When Hf<sub>3</sub>Pd<sub>2</sub>Al<sub>3</sub> (P-62m, no. 189) is calculated with PBEsol+DMFT, the electronic specific heat coefficient is 11.112 mJ/(mol K²). When ordered FeSn<sub>0.5</sub>Ge<sub>0.5</sub> (Immm, no. 71) is calculated with PBEsol+DMFT, the electronic specific heat coefficient is 2.586 mJ/(mol K²). We ran DFT-r2SCAN on perovskite LaZrO<sub>2</sub>N and found that its C<sub>V</sub>,m at 50 K is 19.5 J/(mol K), its C<sub>V</sub>,m at 100 K is 48.0 J/(mol K), its C<sub>V</sub>,m at 200 K is 84.5 J/(mol K), its C<sub>V</sub>,m at 298 K is 101.5 J/(mol K), its C<sub>V</sub>,m at 600 K is 118.0 J/(mol K) and its C<sub>V</sub>,m at 1000 K is 122.0 J/(mol K). We ran PBEsol+DMFT on PdNi2InSb (P3m1) and found that its electronic specific heat coefficient is 8.070 mJ/(mol K²). We ran DFT-r2SCAN on Sr8PdAg2 (C2/m) and found that its distance to the convex hull is 34 meV atom⁻¹, its E<sub>coh</sub> per atom is 2.41 eV per atom, its DOS(E<sub>F</sub>) is 0.72 per eV per atom, its bare linear specific-heat coefficient γ<sub>b</sub> is 18.7 mJ/(mol K²) and its calculated density is 3.54 g/cm^3. When Ag2TeSe (Cm) is calculated with r2SCAN+rVV10, the distance to the convex hull is 104 meV atom⁻¹, the E<sub>coh</sub> per atom is 2.88 eV per atom, the DOS(E<sub>F</sub>) is 0.20 per eV per atom, the bare linear specific-heat coefficient γ<sub>b</sub> is 1.84 mJ/(mol K²), the calculated density is 6.63 g/cm^3 and the heat of formation with spin-orbit effects included is 0.014 eV per atom. We ran PBEsol+DMFT on NbS<sub>2</sub> (R-3m, no. 166) and found that its electronic specific heat coefficient is 5.190 mJ/(mol K²). In the lab, NbS2 (phase not stated) shows a Sommerfeld coefficient of 10.71 mJ/(mol K²). We ran DFT-r2SCAN on Fe7Co (R-3m) and found that its distance to the convex hull is 7 meV atom⁻¹, its E<sub>coh</sub> per atom is 4.73 eV per atom, its DOS(E<sub>F</sub>) is 0.60 per eV per atom, its bare linear specific-heat coefficient γ<sub>b</sub> is 11.28 mJ/(mol K²) and its calculated density is 8.06 g/cm^3. When L21 Cu<sub>2</sub>ZnAl is calculated with DFT-r2SCAN, the distance to the convex hull is 12 meV atom⁻¹, the E<sub>coh</sub> per atom is 3.39 eV per atom, the DOS(E<sub>F</sub>) is 0.17 per eV per atom, the bare linear specific-heat coefficient γ<sub>b</sub> is 1.64 mJ/(mol K²) and the calculated density is 7.21 g/cm^3. When LaScP<sub>2</sub> (R-3m, no. 166) is calculated with DFT-PBEsol, the frequency of the lowest Γ-point optical mode (negative values denote imaginary frequencies) is 140.7 cm^-1, the linear CTE α<sub>avg</sub> (300 K) is 9.040 ×10⁻⁶ K⁻¹, the linear thermal expansion coefficient perpendicular to the c axis at room temperature is 9.510 ×10⁻⁶ K⁻¹, the α<sub>c</sub> at room temperature is 8.101 ×10⁻⁶ K⁻¹, the average Grüneisen parameter at room temperature is 1.387 and the heat capacity C<sub>p</sub> at room temperature is 93.04 J/(mol K). We ran r2SCAN, harmonic, at constant volume on Si<sub>3</sub>BAs<sub>5</sub> (C2/m, no. 12) and found that its isochoric heat capacity at 298 K from r2SCAN harmonic lattice dynamics is 188.1 J/(mol K). When Y<sub>2</sub>Sc<sub>5</sub>Zr (Pbam, no. 55) is calculated with DFT-r2SCAN, the distance to the convex hull is 111 meV atom⁻¹, the E<sub>coh</sub> per atom is 4.15 eV per atom, the DOS(E<sub>F</sub>) is 1.29 per eV per atom, the bare linear specific-heat coefficient γ<sub>b</sub> is 24.24 mJ/(mol K²) and the calculated density is 3.84 g/cm^3. We ran r2SCAN+rVV10 on amorphous Si-Ca-O (cation ratio Si:Ca = 53:47) (remark: a learned potential made the glass) and found that its lattice vibrational entropy at room temperature is 2.07 k_B per atom and its E<sub>ZPE</sub> is 85.9 meV atom⁻¹. We ran DFT-r2SCAN on La<sub>5</sub>Sc<sub>5</sub>Si<sub>6</sub> (Amm2, no. 38) and found that its distance to the convex hull is 105 meV atom⁻¹, its E<sub>coh</sub> per atom is 4.88 eV per atom, its DOS(E<sub>F</sub>) is 0.65 per eV per atom, its bare linear specific-heat coefficient γ<sub>b</sub> is 24.6 mJ/(mol K²) and its calculated density is 4.57 g/cm^3. We ran DFT-r2SCAN on LaFePdSi<sub>2</sub> (I-4m2, no. 119) and found that its distance to the convex hull is 49 meV atom⁻¹, its E<sub>coh</sub> per atom is 5.13 eV per atom, its DOS(E<sub>F</sub>) is 0.42 per eV per atom, its bare linear specific-heat coefficient γ<sub>b</sub> is 5.00 mJ/(mol K²) and its calculated density is 6.66 g/cm^3. We ran PBEsol+DMFT on Fe<sub>4</sub>Ti<sub>3</sub>Si (Im-3m, no. 229) and found that its electronic specific heat coefficient is 3.128 mJ/(mol K²). We ran r2SCAN+rVV10 on Sr3RhBi (C2/m) and found that its distance to the convex hull is 110 meV atom⁻¹, its E<sub>coh</sub> per atom is 3.41 eV per atom, its DOS(E<sub>F</sub>) is 0.26 per eV per atom, its bare linear specific-heat coefficient γ<sub>b</sub> is 3.05 mJ/(mol K²), its calculated density is 5.38 g/cm^3 and its heat of formation with spin-orbit effects included is -0.565 eV per atom. When Li<sub>2</sub>CuSb (F-43m, no. 216) is calculated with DFT-PBEsol, the frequency of the lowest Γ-point optical mode (negative values denote imaginary frequencies) is 130.9 cm^-1, the linear CTE α<sub>avg</sub> (300 K) is 23.53 ×10⁻⁶ K⁻¹, the average Grüneisen parameter at room temperature is 1.709, the heat capacity C<sub>p</sub> at room temperature is 93.00 J/(mol K) and the S at 298.15 K is 120.40 J/(mol K). We ran DFT-r2SCAN on LiYCu<sub>2</sub>P<sub>2</sub> (P-3m1, no. 164) and found that its distance to the convex hull is 0.0 meV atom⁻¹, its E<sub>coh</sub> per atom is 4.28 eV per atom, its DOS(E<sub>F</sub>) is 0.05 per eV per atom, its bare linear specific-heat coefficient γ<sub>b</sub> is 0.72 mJ/(mol K²) and its calculated density is 5.27 g/cm^3. When AuGeS (Amm2, no. 38) is calculated with DFT-r2SCAN, the distance to the convex hull is 92 meV atom⁻¹, the E<sub>coh</sub> per atom is 3.53 eV per atom, the DOS(E<sub>F</sub>) is 0.36 per eV per atom, the bare linear specific-heat coefficient γ<sub>b</sub> is 2.55 mJ/(mol K²), the calculated density is 7.66 g/cm^3 and the heat of formation with spin-orbit effects included is -0.103 eV per atom. We ran DFT-r2SCAN on CuInAl (P4/nmm, no. 129) and found that its E<sub>coh</sub> per atom is 3.40 eV per atom, its DOS(E<sub>F</sub>) is 0.28 per eV per atom, its bare linear specific-heat coefficient γ<sub>b</sub> is 2.01 mJ/(mol K²) and its calculated density is 6.27 g/cm^3. When Y2TiAl9 (P-3m1) is calculated with PET-OMAD-S (machine-learned potential), the linear CTE α<sub>avg</sub> (300 K) is 12.69 ×10⁻⁶ K⁻¹, the average Grüneisen parameter at room temperature is 1.447, the heat capacity C<sub>p</sub> at room temperature is 276.2 J/(mol K) and the S at 298.15 K is 313.8 J/(mol K). We ran DFT-r2SCAN on Y<sub>2</sub>Au<sub>3</sub>Sn (Pmm2, no. 25) and found that its distance to the convex hull is 88 meV atom⁻¹, its E<sub>coh</sub> per atom is 4.48 eV per atom, its DOS(E<sub>F</sub>) is 0.43 per eV per atom, its bare linear specific-heat coefficient γ<sub>b</sub> is 6.12 mJ/(mol K²), its calculated density is 10.94 g/cm^3 and its heat of formation with spin-orbit effects included is -0.877 eV per atom. We ran DFT-r2SCAN on La3Pd7Ge4 (C2/m) and found that its distance to the convex hull is 34 meV atom⁻¹, its E<sub>coh</sub> per atom is 4.85 eV per atom, its DOS(E<sub>F</sub>) is 0.48 per eV per atom, its bare linear specific-heat coefficient γ<sub>b</sub> is 16.0 mJ/(mol K²) and its calculated density is 8.97 g/cm^3.